Computed values

- strontium calcium palladium antimonide (Sr2CaPd4Sb3) in P-4m2, #115, (001)-oriented surface, half a layer of Pd termination above CaSb: r2SCAN workfunction 3.21 eV
- francium arsenide (Fr3As) in P63/mmc, #194, (0001)-oriented surface, 22.7 Å film: r2SCAN+D3(BJ)+SOC DOS near EF (about ±0.2 eV) 0.645 states/eV per atom
- cesium iridium chloride (Cs3IrCl7) in P4/mbm, #127: r2SCAN+rVV10 largest on-site spin moment (sphere-integrated) 0.54 Bohr magnetons, min E(other magnetic orders) − min E(altermagnetic orders) -5.7 meV per magnetic atom
- intermetallic Y5Ru in C2/m, #12: r2SCAN modulus of elasticity in shear 27.5 GPa, E 69.3 GPa, transverse contraction ratio 0.26, ρ_calc 5.22 g/cc, K 47.3 GPa, universal anisotropy factor AU 0.42
- beryllium cadmium zinc telluride (Be2CdZn3Te6) in P3m1, #156, +1.5% shear strain between [1-100] and [11-20]: r2SCAN (remark: without LO-TO splitting) maximum zone-center phonon frequency (no LO-TO splitting) 479 cm^-1
- Ca2AlTiSi2O9F in P1, #1: r2SCAN maximum e33 over all directions 0.28 C/m², max. longitudinal piezo coefficient d 1.7 pC/N, largest piezoelectric shear constant d 2.1 pC/N, absolute value of the hydrostatic piezoelectric modulus dh 1.1 pC/N, longitudinal g_max 13.0 mV m/N, maximum piezoelectric coupling k² for the thickness mode 0.3 %
- titanium mercury cadmium nitride (Ti4HgCdN2) in P-6m2, #187: r2SCAN bulk resistivity times mean free path along the axis where the product is largest 24.8 ×10⁻¹⁶ Ω m²
- sodium barium chloride (Na4BaCl6) in Cmcm, #63, at 300 K: r2SCAN+rVV10 median phonon mean free path for heat conduction 4.9 nm, median speed of heat-carrying phonons 1.8 km/s, median relaxation time τ of the heat carriers 3.2 ps
- intermetallic Ag2CuAl2 in I4/mmm, #139: SevenNet-0 (machine-learned potential) single-crystal elastic constant C11 90.33 GPa, single-crystal elastic constant C12 110.0 GPa, single-crystal elastic constant C13 99.56 GPa, single-crystal elastic constant C33 189.7 GPa, single-crystal elastic constant C44 26.50 GPa
- NiAl(110) deposited on CaIn2P2(10-10): r2SCAN+rVV10 with HSE06 band edges (remark: this method failed a lab check: a barrier's change between two metals on one substrate) Schottky barrier Φn 1.51 eV, Schottky barrier Φp -0.373 eV
- Cs2TlAlAs2 in Ibam: r2SCAN+rVV10 principal EFG component Vzz at the Al site 0.39 ×10²¹ V/m², aluminum electric field gradient (EFG) asymmetry parameter 0.22, absolute value of eQV_zz/h at the aluminum nucleus 1.37 MHz, highest NQR transition frequency for Al 0.406 MHz, principal EFG component Vzz at the As site 3.26 ×10²¹ V/m², arsenic electric field gradient (EFG) asymmetry parameter 0.93
- calcite (calcium carbonate): rVV10 formation enthalpy -2.41 eV atom⁻¹; vs experiment: formation enthalpy = -1207.6 kJ/mol (298 K)